DFT results

* MgGe2O5 [No. 2]: r²SCAN αe 1.60, polaron binding energy E_pol (electron) 122 meV, polaron effective mass m*p (electron) 0.46 m_e, hole polaron coupling constant (Froehlich alpha) 5.24, binding energy of the hole polaron 423 meV, effective LO phonon energy ħω_LO 74 meV
* C14H14MnN10 [P-1]: r2SCAN+rVV10 magnetic moment per atom 0.0 μB per atom
* Pd3IrLa2Ge4 [No. 115], (001) face: r²SCAN E_surf 1.2 J/m2
* cubic CdS (110)/α-Mg3Sb2 (10-11): r2SCAN+rVV10 W_sep 0.618 J/m2, shortest interfacial contact distance 2.41 Å, interface dipole 1.20 eV
* calcium peroxide [No. 15]: r²SCAN ion-clamped dielectric constant 3.19, ε0 − ε∞ 5.08, refractive index 1.79, birefringence δ 0.197, reflectivity below the band gap 0.080, αel 3.82 Å³ per formula unit; vs expt.: CaO2 (tetragonal, I4/mmm): refractive index = 1.895 (at 589 nm)
* Ca3Sr2Ba [No. 123], point defect Mg_Sr, site fraction 1/8: PET-OMat-S (machine-learned potential) substitution energy 0.1 eV
* BaFe2CmO5 [No. 123]: r2SCAN+U calculated min. direct gap 0.94 eV, calculated band gap with SOC 0.87 eV
* CuPtScDy [No. 26]: r²SCAN calculated density 9.74 g/cm3, energy relative to competing phases 39 meV/atom, DOS at EF 0.62 per eV per atom
* C9H12Cu2N8O3 [No. 2]: r2SCAN+rVV10 rigidity modulus 6.8 GPa, Young's modulus of elasticity 17.9 GPa, Poisson's ratio ν 0.31, calculated density 2.04 g/cm3, hydrostatic bulk modulus 11.9 GPa, universal anisotropy 6.7
* FeCoIr4 [Cmc21]: r²SCAN average volume of iron atoms by Bader partitioning 9.4 Å3, average volume of cobalt atoms by Bader partitioning 9.9 Å3, average volume of iridium atoms by Bader partitioning 15.3 Å3
* Rb2NiSnF6 [Fm-3m]: HSE calculated energy band gap 4.5 eV
* Rh7La3P2 [No. 65]: r²SCAN incompressibility 146 GPa
* digallium pentatelluride [No. 87]: r²SCAN volume 33 Å³ per atom
* Hg4Te3S [No. 115]: r2SCAN+rVV10 main component Vzz of the EFG tensor at S -4.85 ×10²¹ V/m², ηQ(S) 0.00, absolute value of the nuclear quadrupole coupling constant of sulfur 8.14 MHz, highest S NQR frequency 4.07 MHz
* Au3NbZr4 [No. 123]: r²SCAN magnetic moment per atom 0.0 μB per atom
* Sn2Rb6S7 [No. 19]: r2SCAN+rVV10 incompressibility 20 GPa